DFT results

* Mo$_8$ScPr$_4$Li$_3$O$_{32}$ (C2, no. 5): r2SCANh density 5.18 g/cm³, decomposition energy (negative if stable) 52 meV/atom
* Co$_4$Cr (I4/m, no. 87): MEAM (force field) elastic modulus C$_{44}$ 75.54 GPa, ν$_H$ 0.348, polycrystalline longitudinal sound velocity 5.706 km s⁻¹, polycrystalline transverse sound velocity 2.752 km s⁻¹, elastic Debye temperature θ$_D$ 412.6 K
* Sr$_7$Si$_{21}$N$_{32}$ (Pm, no. 6): DFT-r2SCAN decomposition energy (negative if stable) 23 meV/atom, E$_{coh}$ 5.74 eV per atom
* Ga$_2$Ni$_8$Sb (C2/m, no. 12): DFT-r2SCAN L* 79, redness (a*) 1, b* (CIELAB color) 10, C* value in CIELAB color space 10
* SnBa$_3$Br$_2$ (Immm, no. 71): r2SCAN+rVV10 abs. cross section per particle volume (small sphere in water, 400–700 nm) 19 μm²/μm³, abs. cross section per particle volume (small sphere in water, 700–1350 nm) 7.3 μm²/μm³
* Mo$_2$PuCsO$_8$ (P$\bar{3}$m1, no. 164): r2SCAN shifted to the HSE06 gap calculated onset–gap separation (E$_{onset}$ − E$_{gap}$) 0.18 eV, threshold energy for direct absorption of 10 per micrometer 2.97 eV, coefficient of direct absorption for 589 nm light 0.00 per μm, ideal PCE at 0.5 μm absorber thickness (direct transitions only) 8.7 %
* MnCo2Zn (Imm2): DFT-r2SCAN DOS at the Fermi level 0.41 per eV per atom
* Au$_4$Sc$_3$Ca (R$\bar{3}$m, no. 166): DFT-r2SCAN cell volume per atom 20.3 Å³ per atom